Task: estimate the MACE-MPA-0 (machine-learned potential) result for Nb2 Se1 in C2/m.
Answer: volume of the conventional unit cell 450.6 Å³ and number of atoms in the cell 24

Task: estimate the r2SCAN meta-GGA result for Ni1 Ta3 in Pm3̄n.
Answer: unit cell volume (Z = 2) 129.9 Å³

Q: What does r2SCAN meta-GGA give for Ag2 S3 Ti1 in Cc?
A: The cell volume V is 544.2 Å³ and the number of atoms in the cell is 24.

Q: What does r2SCAN+rVV10 give for C₁₅H₁₁ClN₄ in P1̄?
A: The volume of the conventional unit cell (62 atoms) is 605.1 Å³ and the volume per atom is 9.760 Å³.

Task: estimate the BLYP result for Na2In3BrCl4 in C2/m.
Answer: unit cell volume (20 atoms) 634.5 Å³ and volume per atom 31.72 Å³

Task: estimate the r2SCAN meta-GGA result for Ag1 Cr1 Na1 O4 in I4̄.
Answer: unit cell volume (14 atoms) 240.5 Å³ and volume per atom 17.18 Å³

Task: estimate the r2SCAN+U result for CuCr2PuO8 in Cmmm.
Answer: volume of the unit cell (Z = 2) 260.4 Å³

Task: estimate the r2SCAN+D3(BJ) result for Pt1 S3 Se1 Ta1 in P3m1.
Answer: volume of the conventional unit cell (6 atoms) 118.4 Å³ and volume per atom 19.74 Å³